DFT results

r2SCAN gives YPd2AgGa2 [#164] a unit-cell volume of 107.4 Å³ and a number of formula units Z of 1.
SevenNet-l3i5 (machine-learned potential) gives PbGe7 [#25] a unit-cell volume (Z = 1) of 207.2 Å³.
r2SCAN+rVV10 predicts that Na2Ag2I [#166] has a unit-cell volume (hexagonal axes, 15 atoms) of 406.5 Å³.
MACE-MPA-0 (machine-learned potential) predicts that YScIrNi [#216] has a unit-cell volume (16 atoms) of 293.1 Å³.
LDA gives SiSn [#45] a unit-cell volume of 374.0 Å³ and a number of formula units Z of 8.
MACE-MPA-0 (machine-learned potential) gives Mn3Ir [#194] a unit-cell volume of 94.33 Å³ and a number of atoms in the cell of 8.
MACE-MPA-0 (machine-learned potential) predicts that PbP [#123] has a unit-cell volume (Z = 1) of 52.02 Å³.
PBE predicts that Ge2N2O [#36] has a unit-cell volume (20 atoms) of 287.4 Å³ and a volume per atom of 14.37 Å³.
r2SCAN gives MgIn2F4 [#139] a unit-cell volume (Z = 2) of 231.1 Å³.
PET-OMat-S (machine-learned potential) predicts that BaSr3Ag4Sb4 [#12] has a unit-cell volume of 719.6 Å³, a number of formula units Z of 2 and a volume per atom of 29.98 Å³.
PET-OMAD-S (machine-learned potential) predicts that ZrVW4 [F-43m] has a unit-cell volume of 412.1 Å³ and a number of atoms in the cell of 24.
r2SCAN+D3(BJ)-ATM gives Pt8SiGe3 [#123] a unit-cell volume (12 atoms) of 194.3 Å³.
r2SCAN predicts that Hf2FeSb [#11] has a unit-cell volume (8 atoms) of 157.5 Å³ and a volume per atom of 19.69 Å³.
r2SCAN gives Cu4C4N4Se3S [#8] a unit-cell volume of 604.2 Å³ and a number of atoms in the cell of 32.
r2SCAN gives perovskite KZnF3 [Pm-3m] a unit-cell volume of 66.25 Å³, a number of formula units Z of 1 and a volume per atom of 13.25 Å³.
PBE gives HfZr2GeO8 [#25] a unit-cell volume of 135.5 Å³ and a number of formula units Z of 1.
r2SCAN predicts that LaNiAsO6 [#149] has a unit-cell volume of 107.9 Å³, a number of atoms in the cell of 9 and a volume per atom of 11.99 Å³.
EAM (force field) gives bcc Fe [Im-3m] a unit-cell volume of 23.54 Å³ and a number of atoms in the cell of 2.
r2SCAN gives CsPt3O6 [#63] a unit-cell volume (40 atoms) of 713.2 Å³.
PET-OMAD-S (machine-learned potential) predicts that Li2AgSn [#225] has a unit-cell volume of 262.5 Å³ and a number of atoms in the cell of 16.
PET-OMAD-S (machine-learned potential) predicts that GaBAsSb [P3m1] has a unit-cell volume (Z = 1) of 78.33 Å³.
r2SCAN+rVV10 gives RbPbBr3 [#62] a unit-cell volume of 735.0 Å³ and a number of formula units Z of 4.
HISS+SOC predicts that Ba2InAsO6 [#225] has a unit-cell volume (40 atoms) of 512.7 Å³.
SevenNet-0+D3(BJ) (machine-learned potential) predicts that Na5HCl3F [#8] has a unit-cell volume of 373.0 Å³ and a number of formula units Z of 2.
HSE06 gives NaB15 [#74] a unit-cell volume (64 atoms) of 500.5 Å³ and a volume per atom of 7.820 Å³.
PET-OMAD-S (machine-learned potential) gives Ta5Pd [#12] a unit-cell volume (12 atoms) of 206.1 Å³.
r2SCAN predicts that Zr2Au3Zn5 [Cmc21] has a unit-cell volume of 683.6 Å³ and a number of atoms in the cell of 40.
PBE gives ZrIn3N4 [Pm-3m] a unit-cell volume (Z = 1) of 105.4 Å³.
PBEsol predicts that GaAl3Sb4 [#38] has a unit-cell volume of 466.6 Å³ and a number of atoms in the cell of 16.
r2SCAN predicts that LiNiIr2 [#44] has a unit-cell volume of 101.3 Å³, a number of formula units Z of 2 and a volume per atom of 12.66 Å³.
PET-OMAD-S (machine-learned potential) predicts that ZnCdSn2P3Sb [#1] has a unit-cell volume of 204.3 Å³, a number of formula units Z of 1 and a volume per atom of 25.54 Å³.
rev-vdW-DF2 predicts that Pb4Te3S [Pm-3m] has a unit-cell volume (8 atoms) of 273.1 Å³.